DFT results

According to r2SCAN, the (10-10) surface of SrZn2F6 (space group P-31m) (ending in half a plane of SrF2 over Zn) has a surface energy of 0.72 J/m².
According to r2SCAN, the (10-17) surface of MgScS2 (space group R-3m) has a surface energy of 0.68 J/m².
According to r²SCAN+rVV10, the (001) surface of Ag2HgGeTe3S (space group Cm) has a surface energy of 0.36 J/m².
At the r2SCAN level, the (010) surface of Zr3ZnO (space group Cmcm) (half a layer of O termination above Zr) shows a surface energy of 1.60 J/m².